[DFT-LDA] TaSeS (R-3m), SL with (m, n) = (4, 4): DOS near EF (about ±0.4 eV) = 0.492 states/eV per atom
[r2SCAN meta-GGA] ScVB4 (P6/mmm): imaginary part of the interband dielectric function at 0.5 eV = 42, imaginary part of the interband dielectric function at 0.75 eV = 42, imaginary part of the interband dielectric function at 1 eV = 36, imaginary part of the interband dielectric function at 1.25 eV = 30, imaginary part of the interband dielectric function at 1.5 eV = 27, imaginary part of the interband dielectric function at 2 eV = 24
[r2SCAN+rVV10] chromyl fluoride (001) (P2_1/c), terminated by F over O: calculated surface electronic gap = 2.87 eV
[r2SCANh] Lu2W2O9 (Cmce): calculated minimum direct band gap = 4.68 eV, density ρ = 6.38 g/cc, energy above the lowest-energy combination of other phases = 109 meV atom⁻¹